DFT results

- FrCr(SeO4)2 (R-3): HSE06 hybrid DFT computed E_g^dir 4.81 eV, computed energy gap including spin-orbit interaction 4.79 eV